Simulation summary

Q: What does r2SCAN with HSE06 band edges give for a S-site vacancy in As3Ga5S3 (Pmm2) (site 1b at 0 0.5 0.8)?
A: The spectral width of the emission at T = 300 K (h⁺ capture, initial q = -1) is 0.25 eV.

Task: estimate the r2SCAN with HSE06 band edges result for Zr replacing Y in orthorhombic LaO3Y (remark: further charges may be stable).
Answer: spectral width of the emission at T = 300 K (h⁺ capture, initial q = 0) 0.63 eV

Q: What does r2SCAN with HSE06 band edges give for Al replacing Si in clinopyroxene O3SiZn (remark: further charges may be stable)?
A: The spectral width of the emission at T = 300 K (e⁻ capture, initial q = 0) is 0.69 eV.

Q: What does r2SCAN with HSE06 band edges give for C replacing O in R-Nb2O5 (C2/m) (site 2a at 0 0 0)?
A: The spectral width of the emission at T = 300 K (h⁺ capture, initial q = 0) is 0.60 eV.

Task: estimate the r2SCAN with HSE06 band edges result for F replacing S in CuErS2 (Pnma) (site 4c at 0.3 0.25 0.26).
Answer: spectral width of the emission at T = 300 K (h⁺ capture, initial q = -1) 0.46 eV

Q: What does HSE06 give for a N-site vacancy in CN4Si2 (Aea2) (site 8b at 0.03 0.09 0.06) (remark: further charges may be stable)?
A: The spectral width of the emission at T = 300 K (h⁺ capture, initial q = 0) is 0.84 eV.

Task: estimate the r2SCAN with HSE06 band edges result for As on Al's site in CuPt-ordered GaAlAs2 (R3m).
Answer: spectral width of the emission at T = 300 K (h⁺ capture, initial q = 0) 0.21 eV

Task: estimate the DD-RSH-CAM result for a Mo interstitial defect in trigonal FOY (remark: further charges may be stable).
Answer: spectral width of the emission at T = 300 K (e⁻ capture, initial q = +3) 0.66 eV